compound, space group, functional, magnetic moment per formula unit [μB]
NaLuMo2O8, I-4, DFT-r2SCAN, 0.00